Co-Rh compound CoRh (No. 187) / r2SCAN / volume magnetization μ0M 1.27 T / spin polarisation at the Fermi level -50 %
Ti-Mn-Fe compound Ti3MnFe2 (No. 123) / r2SCAN / volume magnetization μ0M 0.093 T / spin polarisation at the Fermi level -53 %
CsMn2O4 (cesium manganese oxide) (No. 59) / r²SCAN+U / volume magnetization μ0M 0.77 T
CrCl3 (C2/m) / r²SCAN+U+rVV10 / volume magnetization μ0M 0.39 T; vs measured: CrCl3 (phase not stated): saturation magnetisation 0.388 T
Ac2MgRuO6 (Fm-3m) / r2SCAN / volume magnetization μ0M 0.18 T
Na3Bi2MnSe6 (sodium bismuth manganese selenide) (No. 2) / r²SCAN+rVV10 / volume magnetization μ0M 0.16 T
Y2ScSi2 (yttrium scandium silicide) (No. 127) / r2SCAN / volume magnetization μ0M 0.064 T / spin polarisation at the Fermi level 14 %
rock-salt cerium monotelluride / r²SCAN+rVV10 / volume magnetization μ0M 0.23 T / spin polarisation at the Fermi level 48 %
AgVI3 (R-3) / r²SCAN+U+rVV10 / volume magnetization μ0M 0.22 T
Cr4GeC2As (P-6m2) / r2SCAN / volume magnetization μ0M 0.012 T / spin polarisation at the Fermi level 32 %
RbNa2(CO3)2 (No. 12) / r2SCAN / volume magnetization μ0M 0.072 T / spin polarisation at the Fermi level -100 %
K3Mg2PuCl9 (potassium magnesium plutonium chloride) (No. 12) / r²SCAN+rVV10 / volume magnetization μ0M 0.17 T
CsLaCoCl6 (cesium lanthanum cobalt chloride) (No. 5) / r²SCAN+U+rVV10 / volume magnetization μ0M 0.11 T
Ba-Zn-Ga compound Ba2Zn3Ga2 (No. 12) / r2SCAN / volume magnetization μ0M 0.026 T / spin polarisation at the Fermi level 7 %
Np2H2I3Cl (P3m1) / r²SCAN+rVV10 / volume magnetization μ0M 0.44 T
Cs2KPu3O12 (R-3m) / r2SCAN / volume magnetization μ0M 0.035 T
Fe3Pd12Pt (P4/mmm) / r2SCAN / volume magnetization μ0M 0.73 T / spin polarisation at the Fermi level -52 %
Ba6CuIn2N (barium copper indium nitride) (No. 12) / r2SCAN / volume magnetization μ0M 0.051 T / spin polarisation at the Fermi level -53 %
Sc-Nb-Co compound ScNbCo2 (No. 123) / r2SCAN / volume magnetization μ0M 0.41 T / spin polarisation at the Fermi level 70 %
La6NbO12 (lanthanum niobium oxide) (No. 148) / r2SCAN / volume magnetization μ0M 0.038 T / spin polarisation at the Fermi level -100 %
BaBi2CoO2(PO4)2 (No. 14) / r²SCAN+U / volume magnetization μ0M 0.16 T
Fe-Co-Al compound FeCo5Al4 (No. 123) / r2SCAN / volume magnetization μ0M 0.57 T / spin polarisation at the Fermi level 50 %
Sr2CeNpN4 (strontium cerium neptunium nitride) (No. 10) / r2SCAN / volume magnetization μ0M 0.26 T
MnCoSb (manganese cobalt antimonide) (No. 225) / r2SCAN / volume magnetization μ0M 0.86 T / spin polarisation at the Fermi level 38 %; vs measured: saturation moment per atom 1.27 μB (Fm-3m superstructure of C1b, stoichiometric bulk sample)